- ordered Ba0.25Sr0.75Al2 (P3m1): OFR2 density of states within about 0.4 eV of the Fermi level 0.489 states/eV per atom
- InPd3 (Pm-3m): LDA density of states within about 0.4 eV of the Fermi level 0.788 states/eV per atom
- HfVZnGa (F222): HSE06 density of states within about 0.4 eV of the Fermi level 0.456 states/eV per atom
- 1T-NbS2: r²SCAN-L density of states within about 0.4 eV of the Fermi level 0.543 states/eV per atom
- Ni5PdFe4 (Pmmm), neutral vacant Fe site (Vac_Fe) (next to 3 Fe, 8 Ni and 1 Pd), 40-atom supercell: r2SCAN density of states within about 0.4 eV of the Fermi level 0.666 states/eV per atom, spin polarisation near the Fermi level -57.73 %, net spin moment of the cell 59.39 μB, largest spin moment on one atom 3.177 μB
- NbWS2Te2, neutral S-on-Te antisite (next to 2 Nb and 1 W) in a sheet, 36-atom cell: HSE06 density of states within about 0.4 eV of the Fermi level 0.328 states/eV per atom
- CrTi2CN2 (Fmm2), pressurized to 8 GPa: HSE06 density of states within about 0.4 eV of the Fermi level 0.180 states/eV per atom, largest spin moment on one atom 2.377 μB
- Sn2Si6C7Ge (R3m): SCAN+rVV10 density of states within about 0.4 eV of the Fermi level 0.089 states/eV per atom
- MoTa2Zr2C5 (C2/m): BEEF-vdW density of states within about 0.4 eV of the Fermi level 0.301 states/eV per atom
- HfTi2Cu3Ga3 (Amm2): OFR2 density of states within about 0.4 eV of the Fermi level 0.516 states/eV per atom
- Ga2AgBa2O6 (C2/m): r2SCAN density of states within about 0.4 eV of the Fermi level 0.188 states/eV per atom
- SnMoS4 (Pmmn): r²SCAN-L density of states within about 0.4 eV of the Fermi level 0.416 states/eV per atom
- SnNb5Ge2 (Fmmm), Ta at the Nb position (Ta_Nb) (site 2 of 3), on 1 of 20 sublattice sites: HSE06 density of states within about 0.4 eV of the Fermi level 0.342 states/eV per atom
- Zn4Ag3MgBa2 (C222), Ga at the Zn position (Ga_Zn) (site 1 of 3), on 1 of 12 sublattice sites: PBEsol density of states within about 0.4 eV of the Fermi level 0.577 states/eV per atom
- GeSi8C (Imm2): SOGGA density of states within about 0.4 eV of the Fermi level 0.082 states/eV per atom
- Nb3SeTe8 (C2/m): HISS density of states within about 0.4 eV of the Fermi level 0.424 states/eV per atom